r2SCAN+U gives the (211) surface of cubic dysprosium ferrite in Pm-3m a surface energy per unit area of 0.15 J m⁻².